Task: estimate the r²SCAN+rVV10 with HSE06 band edges result for R-3m MoB2(10-11) on P21/m Zn3Mo2O9(001) (remark: this method failed a lab check: a barrier's change between two metals on one substrate).
Answer: n-type Schottky barrier 1.29 eV and p-type Schottky barrier 3.12 eV

Q: What does r²SCAN with HSE06 band edges give for an YPt2/Ge (100) Schottky junction (remark: this method failed its lab check)?
A: The n-type Schottky barrier is 0.42 eV and the p-type Schottky barrier is 0.23 eV.

Task: estimate the r²SCAN with HSE06 band edges result for a ZrSi2/Ga2AsSb (001) Schottky junction (remark: this method failed a lab check: a barrier's change between two contacts on one III–V crystal; this method failed a lab check: a barrier's change between two nitrides or other such compounds on Si or Ge).
Answer: n-type Schottky barrier 0.29 eV and p-type Schottky barrier 0.12 eV

Q: What does r²SCAN+rVV10 with HSE06 band edges give for Tl(0001) on HfO2(111) (baddeleyite structure)?
A: The n-type Schottky barrier is 1.26 eV.

Task: estimate the r²SCAN+rVV10 with HSE06 band edges result for the Ca2N/monolayer antimonene junction (remark: the sheet didn't stay whole; this method failed a lab check: a barrier's change between two contacts, against spectra).
Answer: n-type Schottky barrier 0.582 eV and p-type Schottky barrier 0.888 eV

Task: estimate the r²SCAN with hybrid band edges result for amorphous B0.9Y0.1O0.91N0.39 on GaN (remark: a learned potential made the glass; this method failed a lab check: barrier for electrons).
Answer: conduction band offset (insulator relative to the semiconductor) 3.608 eV

Task: estimate the r²SCAN+rVV10 with HSE06 band edges result for hexagonal LaCu2 (10-11)/orthorhombic AlInN2 (010) [wurtzite (10-10)], fit 3 (remark: this method failed a lab check: a barrier's change between two metals on one substrate).
Answer: n-type Schottky barrier 0.578 eV and p-type Schottky barrier 1.94 eV

Q: What does r²SCAN with HSE06 band edges give for TiZn2 on AlN(0001) (remark: this method failed its lab check)?
A: The n-type Schottky barrier is 2.63 eV and the p-type Schottky barrier is 2.98 eV.

Task: estimate the r²SCAN with HSE06 band edges result for a Ni2Si/O-terminated diamond (100) Schottky junction (remark: this method failed its lab check).
Answer: n-type Schottky barrier 2.87 eV and p-type Schottky barrier 2.42 eV

Q: What does r²SCAN+rVV10 with HSE06 band edges give for Pt(001) on In2O3(0001) (corundum structure)?
A: The n-type Schottky barrier is 0.07 eV.

Task: estimate the r²SCAN+rVV10 with HSE06 band edges result for rhombohedral Ni3C (01-12)/tetragonal GeO2 (100) (remark: this method failed a lab check: a barrier's change between two metals on one substrate).
Answer: n-type Schottky barrier -0.175 eV and p-type Schottky barrier 3.93 eV

Task: estimate the r²SCAN+rVV10 with HSE06 band edges result for Pnma CoB(110) on P42/mnm SnO2(100) (remark: this method failed a lab check: a barrier's change between two metals on one substrate).
Answer: n-type Schottky barrier -0.232 eV and p-type Schottky barrier 3.08 eV

Task: estimate the r²SCAN with HSE06 band edges result for a HfGe/CdTe (001) Schottky junction (remark: this method failed its lab check).
Answer: n-type Schottky barrier 0.64 eV and p-type Schottky barrier 0.61 eV

Q: What does r²SCAN+rVV10 with HSE06 band edges give for fcc Pt (110)/orthorhombic PbBr2 (001), fit 2 (remark: this method failed a lab check: a barrier's change between two metals on one substrate)?
A: The n-type Schottky barrier is 1.51 eV and the p-type Schottky barrier is 2.00 eV.

Q: What does r²SCAN with HSE06 band edges give for a Pd5In3/β-Ga2O3 (100) Schottky junction (remark: this method failed its lab check)?
A: The n-type Schottky barrier is 0.47 eV and the p-type Schottky barrier is 3.72 eV.

Q: What does r²SCAN with HSE06 band edges give for Ba on AlGaSb2(110) (remark: this method failed a lab check: a barrier's change between two contacts on one III–V crystal; this method failed a lab check: a barrier's change between two nitrides or other such compounds on Si or Ge)?
A: The n-type Schottky barrier is 0.27 eV and the p-type Schottky barrier is 0.58 eV.